According to Boltzmann equation in the hybrid HSE06, with O's mass set to 4, rutile SnO2 (P4_2/mnm, no. 136) (temperature: 300, mass of: O, mass: 4.0) has an average lattice thermal conductivity at 300 K from the Boltzmann transport equation (HSE06, mass of one element changed) of 89.36 W/(m·K), a κL along the highest-κL direction with one element's mass modified (BTE, HSE06, 300 K) of 111.37 W/(m·K), a smallest eigenvalue of κ_lat (HSE06, phonon BTE, T = 300 K, one element's mass altered) of 78.36 W/(m·K), a HSE06 BTE anisotropy factor of κ_lat (max/min over directions) at T = 300 K with the mass of one atomic species changed of 1.42, a mean lattice thermal conductivity κl at 300 K from HSE06 Boltzmann transport, with all elements monoisotopic and one assigned a different mass of 104.80 W/(m·K) and an average fractional linewidth Γ/ω at T = 300 K from the HSE06 phonon BTE with a fictitious mass for one atomic species of 0.42 %.

At the Boltzmann equation in the hybrid HSE06, with In's mass set to 65.4 level, orthorhombic ZnInAsSe (Pmn2_1, no. 31) (temperature: 300, mass of: In, mass: 65.4) shows an average lattice thermal conductivity at 300 K from the Boltzmann transport equation (HSE06, mass of one element changed) of 11.27 W/(m·K), a κL along the highest-κL direction with one element's mass modified (BTE, HSE06, 300 K) of 11.90 W/(m·K), a smallest eigenvalue of κ_lat (HSE06, phonon BTE, T = 300 K, one element's mass altered) of 10.71 W/(m·K), a HSE06 BTE anisotropy factor of κ_lat (max/min over directions) at T = 300 K with the mass of one atomic species changed of 1.11, a mean lattice thermal conductivity κl at 300 K from HSE06 Boltzmann transport, with all elements monoisotopic and one assigned a different mass of 11.51 W/(m·K) and an average fractional linewidth Γ/ω at T = 300 K from the HSE06 phonon BTE with a fictitious mass for one atomic species of 1.02 %.

At the Boltzmann equation in the hybrid HSE06, with P's mass set to 74.9 level, rhombohedral GaAlAsP (R3m, no. 160) (temperature: 300, grain: 20, mass of: P, mass: 74.9) shows an average lattice thermal conductivity at 300 K from the Boltzmann transport equation (HSE06, mass of one element changed) of 47.22 W/(m·K), a κL along the highest-κL direction with one element's mass modified (BTE, HSE06, 300 K) of 49.13 W/(m·K), a smallest eigenvalue of κ_lat (HSE06, phonon BTE, T = 300 K, one element's mass altered) of 43.40 W/(m·K), a HSE06 BTE anisotropy factor of κ_lat (max/min over directions) at T = 300 K with the mass of one atomic species changed of 1.13, a mean lattice thermal conductivity κl at 300 K from HSE06 Boltzmann transport, with all elements monoisotopic and one assigned a different mass of 48.25 W/(m·K) and an average fractional linewidth Γ/ω at T = 300 K from the HSE06 phonon BTE with a fictitious mass for one atomic species of 0.29 %.